Simulation summary

## OsCl6 (P-31m, trigonal)
r2SCAN+rVV10 results
total magnetic moment per atom: 0.29 μB/atom